1. Nb5SiB2 [#140]: r2SCAN, from the Fermi surface mean plasma frequency 3.12 eV
2. Si4GeSn3 [#215]: GGA-PBEsol near-Fermi-level density of states (DOS, window half-width ≈ 0.2 eV) 0.024 states/eV per atom, modulus of rigidity (Hill average) 40.71 GPa, VRH Young's modulus 101.1 GPa, C11 104.7 GPa, C12 45.39 GPa, C44 50.33 GPa
3. Cs4AsF [#15]: r2SCAN+rVV10 As-site Vzz 4.85 ×10²¹ V/m², As-site field-gradient asymmetry parameter 0.23, magnitude of CQ(As) 36.5 MHz, highest-frequency As NQR line 18.4 MHz, F-site Vzz -0.173 ×10²¹ V/m², F-site field-gradient asymmetry parameter 0.35
4. MnTaV2O8 (manganese tantalum vanadium oxide) [#65]: r2SCAN+U shifted to the HSE06 gap calculated onset energy in excess of the band gap Eg 0.27 eV, photon energy at which the direct absorption coefficient reaches 10 μm⁻¹ 2.55 eV, coefficient of direct absorption for 589 nm light 0.00 per μm, ideal solar conversion efficiency of a 0.5 micron thick PV cell without phonon-assisted absorption 14.9 %
5. CaGdCuS3 (calcium gadolinium copper sulfide) [#63]: r2SCAN shifted to the HSE06 gap calculated onset energy in excess of the band gap Eg 0.62 eV, photon energy at which the direct absorption coefficient reaches 10 μm⁻¹ 3.49 eV, coefficient of direct absorption for 589 nm light 0.00 per μm, ideal solar conversion efficiency of a 0.5 micron thick PV cell without phonon-assisted absorption 7.4 %
6. Cu2ZnGeTe2S2 [C2], at 300 K: r²SCAN lattice thermal conductivity κL of an individual 100 nm crystallite along the a axis 2.7 W/(m·K), single-grain lattice thermal conductivity κl (b axis, 100 nm grain) 3.0 W/(m·K), lattice thermal conductivity κL of an individual 100 nm crystallite along the c axis 3.0 W/(m·K)
7. TlRuF5 (thallium ruthenium fluoride) [#15]: r²SCAN atomic volume 16.3 Å^3/atom
8. Cu-In-Ga compound CuInGa [#47]: r²SCAN Fermi-level DOS projected onto Cu 3d orbitals (per eV per Cu atom) 0.080, Fermi-level DOS projected onto In 5s orbitals (per eV per In atom) 0.056, Fermi-level DOS projected onto In 5p orbitals (per eV per In atom) 0.29, Fermi-level DOS projected onto Ga 4s orbitals (per eV per Ga atom) 0.080, Fermi-level DOS projected onto Ga 4p orbitals (per eV per Ga atom) 0.24
9. Mg-Rh-Zn compound MgRh2Zn8 [#12]: r²SCAN interband ε2 at 3 eV 15, interband ε2 at 5 eV 6.6
10. Sc2SnAs (scandium tin arsenide) [#63]: r²SCAN interband ε2 at 0.5 eV 23, interband ε2 at 0.75 eV 15, interband ε2 at 1 eV 13, interband ε2 at 1.25 eV 14, interband ε2 at 1.5 eV 13, interband ε2 at 2 eV 16
11. Nb-Mo-Sn compound Nb5MoSn2 [#115]: PET-OMAD-S (machine-learned potential) heat of formation -0.19 eV/atom
12. Sr2NiRh3Sn4 [P-4m2]: r²SCAN atomic volume 22.0 Å^3/atom
13. MgFe(CO3)2 [P-1], (10-2) surface, ending in 2 O over MgFeC2O2: r2SCAN+U calculated electronic band gap of the surface 3.35 eV
14. Y-Ru-Pt-Ga compound Y2RuPt3Ga4 [#115]: r²SCAN Bader partial charge averaged over Y sites 1.85 e, Bader partial charge averaged over Ru sites -0.72 e, Bader partial charge averaged over Pt sites -1.53 e, Bader partial charge averaged over Ga sites 0.40 e
15. KSrVO4 [Pnma]: r²SCAN electron effective mass me* along the b direction 12 m_0, a-axis electron effective mass 13 m_0, electron m* (∥ c) 18 m_0
16. Na2SrCaSb2 (sodium strontium calcium antimonide) [#115], 1 + 1 superlattice: HSE calculated energy gap 2.23 eV